DFT results

With DFT (r2SCAN), we obtain for Y3CuO5 (space group P1) a density of 5.08 g cm⁻³, an energy relative to competing phases of 133 meV/atom and an E_coh per atom of 6.56 eV per atom. With DFT (r2SCAN), we obtain for Ge3 La2 Mg3 Zn3 (space group P-62m, No. 189) an electronic density of states at the Fermi level N(E_F) of 0.081 per eV per atom. Calculations on Li3TaO4 (space group Pmn21) with DFT (r2SCAN) yield an elastic stiffness constant C44 of 39.3 GPa, an elastic stiffness constant C55 of 45.8 GPa and an elastic stiffness constant C66 of 33.7 GPa. Calculations on Ir5 Ni1 (space group P4/mmm, No. 123) (+1% biaxial strain in the (110) plane) with hybrid DFT (HSE06) (remark: without LO-TO splitting) yield a highest-frequency Γ mode without LO–TO splitting of 259 cm⁻¹. With r2SCAN+U, we obtain for K2V3O8 fresnoite a modulus of rigidity of 19 GPa and a Young's modulus E of 50 GPa. With DFT (r2SCAN), we obtain for the O 1s core level of alpha-Sr2VO4 (space group I4/mmm) (reference: IrO2, in space group 136) an initial-state core-level shift of -1.41 eV. Calculations on Ru2 Si2 Y1 (space group I4/mmm, No. 139) with DFT (r2SCAN) yield a vibrational Helmholtz free energy at 50 K of 45 meV/atom, a vibrational Helmholtz free energy at 100 K of 43 meV/atom, a vibrational Helmholtz free energy at 200 K of 30 meV/atom, a vibrational Helmholtz free energy at 298 K of 7 meV/atom, a vibrational Helmholtz free energy at 600 K of -102 meV/atom and a vibrational Helmholtz free energy at 1000 K of -305 meV/atom. Calculations on dialuminum tritelluride (space group R-3m, No. 166) with r2SCAN+rVV10 yield a lowest Γ-point phonon frequency excluding acoustic modes (imaginary reported as negative) of -79.00 cm⁻¹. With DFT (r2SCAN), we obtain for Mo6Ni6C (space group Fd-3m) an average vibrational frequency of the molybdenum atoms of 172 cm⁻¹, an average vibrational frequency of the nickel atoms of 234 cm⁻¹ and an average vibrational frequency of the carbon atoms of 549 cm⁻¹. Calculations on Sc6Sn2O (space group Fm-3m) with DFT (r2SCAN) yield a B_0 of 85 GPa. With DFT (r2SCAN), we obtain for Bi1 Hf1 Nb1 (space group C2/m, No. 12) a heat of formation of -0.10 eV per atom. Calculations on the (010) surface of Cr1 S3 Th1 (space group Pnma, No. 62) (a half layer of Cr termination above S) with DFT (r2SCAN) yield a shift of the outer Cr atoms toward the vacuum, relative to the slab midplane of -1.08 Å.